Q: What does RPA@r²SCAN give for Sc2NiPd (P4/mmm) (1 + 1 superlattice) (remark: doubtful: it includes the strain energy of another functional's geometry)?
A: The formation energy per atom is -0.69 eV atom⁻¹.

Task: estimate the AM05 result for Cd2SiTe4 (I-42m) (remark: doubtful).
Answer: direction-averaged hole mass mh (harmonic mean) 0.539 m0